Compound	Space group	Functional	Remark	Result
Ta₃Nb₃In₂	Pmm2	MACE-MPA-0 (machine-learned potential)	-	volume of the unit cell 150.3 Å³; number of formula units Z 1
Cu₂HgSiS₄	I4̄2m	HSE	-	volume of the unit cell (16 atoms) 312.2 Å³
NbMoO₄	P4̄2₁m	r²SCAN+U	-	volume of the unit cell (12 atoms) 144.1 Å³
NaCl-type LaAs	-	RPBE	-	volume of the unit cell (8 atoms) 245.7 Å³
Pt₂ZrSe₄	R3̄m	r²SCAN+rVV10	-	volume of the unit cell (hexagonal axes, 21 atoms) 465.4 Å³
Ti₂CoNiGe₂	Pmc2₁	HISS	-	volume of the unit cell (12 atoms) 159.6 Å³
Ba	Fm-3m	PBE+D3(BJ)	-	volume of the unit cell (4 atoms) 242.3 Å³; volume per atom 60.57 Å³
Al3O4(OH)	Cc	r²SCAN	-	volume of the unit cell 288.0 Å³; number of formula units Z 4
Zr₂Cu₃AgSi₄	C222	GGA-PBEsol	doubtful: it relaxed to a cell whose proportions differ from the given one's by over 8%	volume of the unit cell (20 atoms) 294.2 Å³; volume per atom 14.71 Å³
scheelite LuVO₄	-	GGA-PBEsol	-	volume of the unit cell (24 atoms) 268.5 Å³
Cs₂LiSbCl₆	Fm3̄m	r²SCAN+rVV10	-	volume of the unit cell (40 atoms) 1130 Å³; volume per atom 28.24 Å³
MgZnSe₂	P3m1	GGA-PBEsol	-	volume of the unit cell 97.02 Å³; number of formula units Z 1
InGaAlBP₄	I4̄	GGA-PBEsol	-	volume of the unit cell 300.7 Å³; number of formula units Z 2
Pb3CdSe4	P4/mmm	PET-MAD-S 1.6 (machine-learned potential)	-	volume of the unit cell 224.5 Å³; number of formula units Z 1
C₆H₉N₃Se₂	P2₁	HSE06+D3	-	volume of the unit cell (40 atoms) 530.5 Å³
Ga2PN	P-4m2	PBE+D3(BJ)	-	volume of the unit cell 124.6 Å³; number of formula units Z 2; volume per atom 15.57 Å³